Simulation summary

We ran r2SCAN+SOC on holes in the valence band of hexagonal BaCa2Y6O12 (barium calcium yttrium oxide) [#174] (remark: The holes are so heavy that they may hop rather than move in bands, which the calculation assumes) and found that its absolute Seebeck coefficient S(T = 900 K) at doping level N = 1e+18 cm⁻³ is 850 μV/K, its absolute Seebeck coefficient S(T = 900 K) at doping level N = 1e+19 cm⁻³ is 652 μV/K, its absolute Seebeck coefficient S(T = 900 K) at doping level N = 1e+20 cm⁻³ is 453 μV/K and its absolute Seebeck coefficient S(T = 900 K) at doping level N = 1e+21 cm⁻³ is 255 μV/K.

When electrons in AuCdSb [F-43m] is calculated with HSE06+SOC, the absolute Seebeck coefficient S(T = 900 K) at doping level N = 1e+18 cm⁻³ is 7 μV/K, the absolute Seebeck coefficient S(T = 900 K) at doping level N = 1e+19 cm⁻³ is 7 μV/K, the absolute Seebeck coefficient S(T = 900 K) at doping level N = 1e+20 cm⁻³ is 6 μV/K and the absolute Seebeck coefficient S(T = 900 K) at doping level N = 1e+21 cm⁻³ is 1 μV/K.

When n-type conduction in triclinic BaPF7 [#2] is calculated with HSE06+SOC, the absolute Seebeck coefficient S(T = 900 K) at doping level N = 1e+18 cm⁻³ is -571 μV/K, the absolute Seebeck coefficient S(T = 900 K) at doping level N = 1e+19 cm⁻³ is -374 μV/K and the absolute Seebeck coefficient S(T = 900 K) at doping level N = 1e+20 cm⁻³ is -186 μV/K.

When holes in the valence band of orthorhombic Al2Cs2Si3O10 [#43] is calculated with r2SCAN+SOC, the absolute Seebeck coefficient S(T = 900 K) at doping level N = 1e+18 cm⁻³ is 791 μV/K, the absolute Seebeck coefficient S(T = 900 K) at doping level N = 1e+19 cm⁻³ is 593 μV/K, the absolute Seebeck coefficient S(T = 900 K) at doping level N = 1e+20 cm⁻³ is 395 μV/K and the absolute Seebeck coefficient S(T = 900 K) at doping level N = 1e+21 cm⁻³ is 197 μV/K.

When n-type conduction in triclinic SnAu2BaSeS3 [#1] is calculated with r2SCAN+SOC (remark: The undoped crystal's own electrons and holes change the coefficient by 10 μV/K or more up to 10¹⁸ per cm³ at 900 K, and the second set's often at heavier doping and lower temperature too. Those values hang on the gap, and on giving electrons and holes the same relaxation time. r2SCAN usually makes a gap too narrow. HSE06 gives these bands a gap of 1.42 eV), the absolute Seebeck coefficient S(T = 900 K) at doping level N = 1e+18 cm⁻³ is -543 μV/K, the absolute Seebeck coefficient S(T = 900 K) at doping level N = 1e+19 cm⁻³ is -374 μV/K, the absolute Seebeck coefficient S(T = 900 K) at doping level N = 1e+20 cm⁻³ is -201 μV/K and the absolute Seebeck coefficient S(T = 900 K) at doping level N = 1e+21 cm⁻³ is -91 μV/K.

When holes in the valence band of tetragonal HfGeTe [#129] is calculated with r2SCAN+SOC (remark: The undoped crystal's own electrons and holes change the coefficient by 10 μV/K or more up to 10²¹ per cm³ at 300 K, up to 10²¹ at 600 K and up to 10²¹ at 900 K, and the second set's often at heavier doping and lower temperature too. Those values, of which some even have their sign reversed, hang on the overlap, and on giving electrons and holes the same relaxation time. r2SCAN can close a real gap. HSE06 gives these bands no gap), the absolute Seebeck coefficient S(T = 900 K) at doping level N = 1e+18 cm⁻³ is -1 μV/K, the absolute Seebeck coefficient S(T = 900 K) at doping level N = 1e+19 cm⁻³ is -1 μV/K, the absolute Seebeck coefficient S(T = 900 K) at doping level N = 1e+20 cm⁻³ is -1 μV/K and the absolute Seebeck coefficient S(T = 900 K) at doping level N = 1e+21 cm⁻³ is 10 μV/K.

When holes in the valence band of orthorhombic MgSO4 [#63] is calculated with r2SCAN+SOC, the absolute Seebeck coefficient S(T = 900 K) at doping level N = 1e+18 cm⁻³ is 824 μV/K, the absolute Seebeck coefficient S(T = 900 K) at doping level N = 1e+19 cm⁻³ is 625 μV/K, the absolute Seebeck coefficient S(T = 900 K) at doping level N = 1e+20 cm⁻³ is 427 μV/K and the absolute Seebeck coefficient S(T = 900 K) at doping level N = 1e+21 cm⁻³ is 232 μV/K.

We ran HSE06+SOC on n-type conduction in monoclinic BaC2S2O6F6 [#15] and found that its absolute Seebeck coefficient S(T = 900 K) at doping level N = 1e+18 cm⁻³ is -758 μV/K, its absolute Seebeck coefficient S(T = 900 K) at doping level N = 1e+19 cm⁻³ is -559 μV/K, its absolute Seebeck coefficient S(T = 900 K) at doping level N = 1e+20 cm⁻³ is -361 μV/K and its absolute Seebeck coefficient S(T = 900 K) at doping level N = 1e+21 cm⁻³ is -162 μV/K.